First-principles data

Q: What does PET-MAD-S 1.6 (machine-learned potential) give for Pd4Mo4W7V in I4mm?
A: The volume of the unit cell is 495.1 Å³ and the number of formula units Z is 2.